First-principles data

| Formula | Symmetry | Case | Functional | 2000 nm refractive index | Refractive-index anisotropy at 2000 nm |
|---|---|---|---|---|---|
| Na2PdTe2 | Cmc2_1 | gap: own, wavelength: 2000, thickness: 500 | r²SCAN with independent particles and r²SCAN's gap, at 2000 nm | 3.29 | 1.213 |